First-principles data

Crystal & Space group & Method & Result \\
\hline
Mn2Zn4As2Te3 & I-4m2 & r2SCAN+rVV10 & cell volume (22 atoms) 534.2 Å³ \\
W2Se3S4 & C2 & r2SCAN+rVV10 & unit cell volume (36 atoms) 836.6 Å³ \\
V4Si2CN & P-3m1 & r²SCAN & volume of the conventional unit cell 88.88 Å³; number of atoms in the cell 8 \\
Cu & - & optB88-vdW & conventional cell volume 46.80 Å³; number of atoms in the cell 4 \\
Cu2ZnSiTe4 & I-4 & r²SCAN & unit cell volume (Z = 2) 424.8 Å³; volume per atom 26.55 Å³ \\
Mg-Ta-Rh compound MgTaRh2 & Fm-3m & PBEsol & unit cell volume (Z = 4) 240.6 Å³; volume per atom 15.04 Å³ \\
KHF2 & R-3m & PBEsol & conventional cell volume (hexagonal axes, 12 atoms) 204.3 Å³ \\
CsI (cesium iodide) & Fm-3m & SevenNet-0+D3(BJ) (machine-learned potential) & unit cell volume 454.1 Å³; number of atoms in the cell 8 \\
V-Al compound V3Al & Pm-3n & PET-MAD-S 1.6 (machine-learned potential) & cell volume (Z = 2) 109.8 Å³ \\
SrCN2 & I4/mcm & r2SCANh & volume of the conventional unit cell (Z = 4) 222.4 Å³ \\
ZrS (zirconium sulfide) & P4/nmm & r²SCAN & cell volume (4 atoms) 71.95 Å³ \\
Cu3VO4 & I-42m & r2SCAN+rVV10 & conventional cell volume 181.4 Å³; number of atoms in the cell 16 \\
Ti6Pt7Ge7 (titanium platinum germanide) & R3 & r²SCAN & cell volume (hexagonal axes) 1091 Å³; number of atoms in the cell 60; volume per atom 18.18 Å³ \\
Zn2AgInTe4 (zinc silver indium telluride) & I-42m & HSE06 & volume of the conventional unit cell 503.4 Å³; number of formula units Z 2 \\
NiPdP (nickel palladium phosphide) & P-62m & HSE06 & unit cell volume (9 atoms) 114.2 Å³; volume per atom 12.68 Å³ \\
Ba3Ta2O8 (barium tantalum oxide) & R-3m & PBE & unit cell volume (hexagonal axes, 39 atoms) 704.2 Å³; volume per atom 18.06 Å³ \\
KCl (potassium chloride) & - & r²SCAN & unit cell volume 248.7 Å³; number of atoms in the cell 8 \\
SP2O6F2 & P-3 & HSE06+D3 & unit cell volume (Z = 1) 135.9 Å³ \\
CaIrGe3 & I4mm & r²SCAN & unit cell volume 194.8 Å³; number of formula units Z 2 \\
Ca3LaSbTe3 & P42/mcm & r²SCAN & unit-cell volume (32 atoms) 1069 Å³ \\
Cu3Ti-type Cu3Sn & - & r²SCAN & volume of the conventional unit cell (Z = 2) 112.5 Å³ \\
MoTa2VC3 (molybdenum tantalum vanadium carbide) & R3m & SevenNet-0 (machine-learned potential) & cell volume (hexagonal axes) 246.1 Å³; number of formula units Z 3 \\
glaserite-type K3ScV2O8 & - & CHGNet 0.3.0 (machine-learned potential) & unit cell volume 226.3 Å³; number of formula units Z 1; volume per atom 16.16 Å³ \\
Pd3Sb (palladium antimonide) & Cmcm & PBEsol & cell volume (16 atoms) 255.4 Å³ \\